Simulation summary

monoclinic InY$_{4}$Si [P2$_{1}$/m, No. 11] / r2SCAN / inverse volume compressibility: 52.8 GPa
CsVF4 [P2/c] / r²SCAN+U / Cs root mean square displacement (1D RMSD) at 298 K: 0.135 Å / V root mean square displacement (1D RMSD) at 298 K: 0.082 Å / F root mean square displacement (1D RMSD) at 298 K: 0.135 Å
orthorhombic Sn$_{3}$AuBa$_{2}$ [Fmmm, No. 69] / r2SCAN / occupation n_5p per Ba atom: 6.0 / occupied Ba 5p band center relative to the Fermi level: -14.01 eV / occupation n_5d per Au atom: 9.7 / occupied Au 5d band center relative to the Fermi level: -4.70 eV / occupation n_5s per Sn atom: 1.5 / occupied Sn 5s band center relative to the Fermi level: -7.51 eV
tetragonal Ni$_{4}$Fe$_{3}$Co [P4/mmm, No. 123], +4.5% shear strain between [100] and [001] / SOGGA / computed band gap: 0.00 eV
Ag2HgSnSe2S2 [Fmm2] / r²SCAN+rVV10 / Im ε$_{inter}$ at ħω = 3 eV: 3.8 / Im ε$_{inter}$ at ħω = 5 eV: 7.0
Ag3CuSe2 [I4132] / r2SCAN / average Ag Bader charge: 0.30 e / average Cu Bader charge: 0.30 e / average Se Bader charge: -0.60 e
tetragonal Ti$_{5}$Se$_{4}$ [I4/m, No. 87] / r2SCAN / Ti root mean square displacement (1D RMSD) at 298 K: 0.079 Å / Se root mean square displacement (1D RMSD) at 298 K: 0.078 Å
Fm-3m CaO(100)/F-43m GaAs(110) stack / r²SCAN+rVV10 / work of separation: 0.467 J/m² / minimum atom–atom distance between film and substrate: 1.92 Å / dipole-induced potential shift at the interface: -1.80 eV
PaGeSe3 [Pmc21] / r²SCAN+rVV10 shifted to the HSE06 gap / refractive index n$_{a}$ at 589 nm: 3.24 / b-axis refractive index at 589 nm: 3.34 / n$_{c}$(589 nm): 3.09
orthorhombic FeKCl$_{3}$ [Pnma, No. 62] / r²SCAN+U / RMS atomic displacement (Cl, a axis, 298 K): 0.133 Å / rms vibrational amplitude of Cl in the b direction at 298 K: 0.125 Å / 298 K rms displacement ⟨u_c²⟩^(1/2) of chlorine atoms: 0.126 Å
orthorhombic Bi$_{8}$Mg$_{4}$EuSr$_{3}$ [Amm2, No. 38] / PBEsol / density: 7.478 g/cm³ / mean nearest-neighbour (NN) spacing: 3.157 Å / lattice constant a: 6.494 Å / cell parameter along the b axis: 6.494 Å / unit cell dimension c: 23.00 Å / average distance between Eu and its 12 nearest neighbours: 3.587 Å
cubic stannic selenide [Fd-3m, No. 227], at 600 K / r²SCAN+rVV10 / phonon thermal conductivity: 2.0 W m⁻¹ K⁻¹ / κ$_{L}$ (isotopically pure): 2.1 W m⁻¹ K⁻¹ / lattice thermal conductivity κ$_{L}$ for 100 nm grains: 1.5 W m⁻¹ K⁻¹ / phonon thermal diffusivity: 1.3 mm²/s / isochoric heat capacity per unit volume: 1.54 MJ/(m³ K) / anharmonic phonon linewidth as a percentage of phonon frequency (weighted by heat capacity): 3.4
hexagonal OsNa$_{2}$O$_{4}$ [P-62m, No. 189], 189Os Mössbauer parameters / r2SCAN / isomer shift δ at the Os site referred to the iridium-189 source: -1.41 mm/s
monoclinic NiCoSc$_{4}$ [C2/c, No. 15] / r2SCAN / V/N: 19.3 Å3/atom
monoclinic Pt$_{4}$La$_{3}$Si$_{2}$ [C2/m, No. 12] / r2SCAN (remark: metallic, and in good metals electrons carry most of the heat) / K/μ: 3.70 / longitudinal sound velocity: 3.85 km s⁻¹ / transverse elastic wave velocity v$_{t}$: 1.71 km s⁻¹ / average sound velocity: 1.93 km s⁻¹ / Debye characteristic temperature: 204 K / theoretical minimum κ$_{L}$: 0.51 W m⁻¹ K⁻¹
LiAgPbI4 [Imma] / r²SCAN+rVV10 / E$_{f}$: -0.76 eV/atom
rhombohedral Cr$_{8}$MgCu$_{3}$Se$_{16}$ [R3m, No. 160] / r2SCAN / elastic constant C$_{11}$: 114 GPa / elastic constant C$_{12}$: 59.7 GPa / elastic constant C$_{13}$: 57.8 GPa / elastic constant C$_{33}$: 117 GPa / elastic constant C$_{44}$: 26.0 GPa / elastic constant C$_{14}$: -1.7 GPa
monoclinic GaIn$_{2}$Ba$_{8}$ [C2/m, No. 12] / r2SCAN / elastic constant C$_{11}$: 24.4 GPa / elastic constant C$_{12}$: 9.5 GPa / elastic constant C$_{13}$: 7.9 GPa / elastic constant C$_{22}$: 31.6 GPa / elastic constant C$_{23}$: 9.1 GPa / elastic constant C$_{33}$: 24.7 GPa
tetragonal Cr$_{2}$BiAgO$_{8}$ [I-4, No. 82], electron carriers / HSE06 + spin-orbit coupling / Seebeck coefficient at 300 K and a carrier concentration of 1e+18 cm⁻³: -645 μV K⁻¹ / Seebeck coefficient at 300 K and a carrier concentration of 1e+19 cm⁻³: -448 μV K⁻¹ / Seebeck coefficient at 300 K and a carrier concentration of 1e+20 cm⁻³: -258 μV K⁻¹ / Seebeck coefficient at 300 K and a carrier concentration of 1e+21 cm⁻³: -104 μV K⁻¹
LiBa2Sn6 [P-3m1] / PBEsol / bulk modulus: 37 GPa
TlCu3O2 [P2] / r2SCAN / lowest optical-branch frequency at the BZ center (negative for an imaginary mode): 21.73 cm⁻¹
hexagonal chromium gallium carbide [P6$_{3}$/mmc, No. 194], single aluminum impurity atom / r2SCAN (remark: it replaces Ga) / enthalpy of solution at saturation: 0.15 eV / volume difference relative to the pure host: 0.0 Å³ per solute atom
triclinic C$_{8}$H$_{15}$N$_{3}$S [P-1, No. 2] / r²SCAN+rVV10 / occupation n_2p per C atom: 2.8 / occupied C 2p band center relative to the valence band maximum: -4.86 eV / occupation n_1s per H atom: 0.7 / occupied H 1s band center relative to the valence band maximum: -5.36 eV / occupation n_2p per N atom: 3.6 / occupied N 2p band center relative to the valence band maximum: -5.53 eV
Y2Pt4InGa [P-3m1], (10-10) surface, 3.8 Å film / r²SCAN+D3(BJ) / workfunction: 3.66 eV